DFT results

When NiMgLi2F6 (R3, rhombohedral) is calculated with r2SCAN+U, the volume magnetization μ0M is 0.23 T.
We ran r2SCAN meta-GGA on Mg7CuO8 (P4/mmm, tetragonal) and found that its volume magnetization μ0M is 0.078 T and its Fermi-level spin polarization is -83 %.